When conduction electrons in AgZn2BO4 [I-42m] is calculated with r²SCAN with spin–orbit coupling (remark: The undoped crystal's own electrons and holes change the coefficient by 10 μV/K or more up to 10¹⁸ per cm³ at 900 K, and the second set's often at heavier doping and lower temperature too. Those values hang on the gap, and on giving electrons and holes the same relaxation time. r2SCAN usually makes a gap too narrow. HSE06 gives these bands a gap of 2.09 eV), the thermoelectric power (TEP) at 300 K with doping of 1e+18 per cubic centimetre is -341 μV/K, the thermoelectric power (TEP) at 300 K with doping of 1e+19 per cubic centimetre is -158 μV/K and the thermoelectric power (TEP) at 300 K with doping of 1e+20 per cubic centimetre is -45 μV/K.